Computed values

DFT-PBE run on trigonal Zn2STe (P3m1, trigonal), +3% biaxial strain in (0001), no Poisson relaxation finished: computed min. direct gap = 0.270 eV
DFT-PBEsol run on SnSi3O8 (Immm) finished: transverse acoustic velocity v_T in polycrystalline form = 5.401 km s⁻¹, Debye temperature from elastic constants = 860.7 K
DFT-PBEsol run on hcp Mg (P63/mmc), at 1 GPa finished: lattice constant a = 3.144 angstrom, c = 5.124 angstrom, crystallographic density D_x = 1.841 g/cm^3, nearest-neighbor distance averaged over all atoms = 3.140 angstrom, shortest Mg nearest-neighbour distance = 3.140 angstrom, distance from Mg to its farthest first-shell neighbor = 3.144 angstrom [observed: Mg (cph, P63/mmc) at ambient pressure: a = 3.21, c = 5.21 Å; Mg (hex, P63/mmc) at ambient pressure: density = 1.74 g/cm³]
DFT-r2SCAN run on rhombohedral sodium lanthanum oxide (R-3m, rhombohedral) finished: highest zone-centre vibrational wavenumber excluding the longitudinal-optical (LO) shift = 425 cm^-1, frequency of the most intense Raman mode in the 120–400 cm⁻¹ range = 288 cm^-1, dS/dΩ of the strongest Raman line within 120–400 cm⁻¹ = 300.5 10⁻⁹ per cm and steradian, total Raman dS/dΩ (non-LO modes, 120–400 cm⁻¹) = 300.5 10⁻⁹ per cm and steradian, area of the most intense Raman band in the 120–400 cm⁻¹ range as a percentage of the full-spectrum area = 93 %